Calculated properties

Formula & Space group & Functional & Largest atomic moment [μB] & Magnetisation [T] & Size of the spin polarisation at Fermi level [%] & Lead of parallel spins over the best other order [meV per magnetic atom] \\
\hline
UCo & Pmma & DFT (r2SCAN) & 1.12 & 0.00 & 0.0 & -4.4 \\